Simulation summary

Calculations on a (110) slab of Ag5Ba3 (approximately 9 Å thick, with Sr on the outermost Ba sites) with HSE06 yield a computed band gap of 0.00 eV.

Calculations on a tetragonal Au4Ag2Sr(211) slab in I4/mmm with r2SCAN yield a work function of 4.02 eV.

Calculations on orthorhombic RuSi2 in Cmce with r²SCAN shifted to the HSE06 gap yield a refractive index at 589 nm (along a) of 5.14, a refractive index at 589 nm (along b) of 5.15 and a refractive index at 589 nm (along c) of 5.47.

With r²SCAN+rVV10 with HSE06 band edges, we obtain for Fm-3m PbTe(100) on P4/nmm Ba2OTe(001) a valence offset (film less substrate) of 0.591 eV and a conduction offset (film less substrate) of -1.44 eV.